First-principles data

## Heusler AlHfNi2
DFT (r2SCAN) results
density: 9.72 g/cm³
energy above competing phases: 17 meV/atom
cohesive energy: 5.45 eV/atom
states at Fermi level: 0.67 per eV per atom